Task: estimate the optB88-vdW result for Ag2Te2Se (space group C2/m).
Answer: conventional cell volume (10 atoms) 276.7 Å³ and volume per atom 27.67 Å³

Q: What does PET-OMat-S (machine-learned potential) give for BaLaNiRuO6 (space group I-4)?
A: The conventional cell volume (Z = 2) is 258.7 Å³.

Task: estimate the MS-PBEl result for CrB-type YGe.
Answer: conventional cell volume (Z = 4) 182.4 Å³ and volume per atom 22.81 Å³

Task: estimate the DFT-LDA result for normal spinel Mg2SnO4 (space group Fd-3m).
Answer: conventional cell volume (Z = 8) 615.0 Å³ and volume per atom 10.98 Å³

Task: estimate the PBEsol+D3(BJ) result for Cd3HgS4 (space group P-43m).
Answer: conventional cell volume 192.5 Å³, number of formula units Z 1 and volume per atom 24.06 Å³

Q: What does r2SCAN meta-GGA give for Pb(PF6)Br (space group P1)?
A: The conventional cell volume (9 atoms) is 152.0 Å³.

Q: What does r²SCAN+U give for KTl2NpF8 (space group I-4m2)?
A: The conventional cell volume (Z = 2) is 439.2 Å³.

Task: estimate the PET-OMat-S (machine-learned potential) result for Ta4InGeN2 (space group P-6m2).
Answer: conventional cell volume 120.2 Å³ and number of atoms in the cell 8

Q: What does DFT (PBEsol) give for BaSrBiF (space group P4/nmm)?
A: The conventional cell volume (8 atoms) is 253.5 Å³.

Task: estimate the PET-OMat-S (machine-learned potential) result for HfTa4N4 (space group I4/m).
Answer: conventional cell volume (Z = 2) 214.3 Å³

Task: estimate the HSE06+D3 result for YFCl2 (space group P63/mmc).
Answer: conventional cell volume 173.4 Å³ and number of formula units Z 2

Task: estimate the PET-OMat-S (machine-learned potential) result for HfZrNbSe6 (space group P3m1) (remark: doubtful: it relaxed to a cell whose proportions differ from the given one's by over 8%).
Answer: conventional cell volume 209.5 Å³ and number of formula units Z 1

Task: estimate the r2SCAN meta-GGA result for Hf4ZrTiSn2 (space group I4/mmm).
Answer: conventional cell volume (16 atoms) 337.6 Å³

Q: What does HISS give for PbMgC2O6 (space group R-3)?
A: The conventional cell volume (hexagonal axes, Z = 3) is 347.9 Å³.

Task: estimate the PBE+D4 result for GaAl3InSb5 (space group Cm).
Answer: conventional cell volume (20 atoms) 604.5 Å³

Task: estimate the rev-vdW-DF2 result for Ge2Ga2S5 (space group P-3m1).
Answer: conventional cell volume 173.4 Å³ and number of formula units Z 1

Task: estimate the DFT (PBE) result for K3NaF4 (space group Pm-3m).
Answer: conventional cell volume (8 atoms) 148.3 Å³

Q: What does r2SCAN meta-GGA give for CoSnSb (space group Pmn21)?
A: The conventional cell volume is 120.8 Å³ and the number of formula units Z is 2.

Q: What does r2SCAN meta-GGA give for Pt2MoO4 (space group P2/c)?
A: The conventional cell volume is 173.2 Å³, the number of atoms in the cell is 14 and the volume per atom is 12.37 Å³.

Task: estimate the r²SCAN+rVV10 result for NaCaBe2As4 (space group P4mm).
Answer: conventional cell volume 151.0 Å³, number of formula units Z 1 and volume per atom 18.87 Å³

Task: estimate the r2SCAN meta-GGA result for PdB (space group Pnma) (remark: doubtful: it relaxed to a cell whose proportions differ from the given one's by over 8%).
Answer: conventional cell volume (Z = 4) 85.61 Å³ and volume per atom 10.70 Å³

Q: What does DFT (PBE) give for La2SnN2S2 (space group P-6m2)?
A: The conventional cell volume is 146.2 Å³, the number of formula units Z is 1 and the volume per atom is 20.89 Å³.

Q: What does MACE-MPA-0 (machine-learned potential) give for FeRu3Zn2Si2 (space group I4mm)?
A: The conventional cell volume is 207.7 Å³, the number of atoms in the cell is 16 and the volume per atom is 12.98 Å³.

Q: What does MACE-MPA-0 (machine-learned potential) give for Hf3Zr2N5 (space group R-3m)?
A: The conventional cell volume (hexagonal axes) is 356.8 Å³ and the number of atoms in the cell is 30.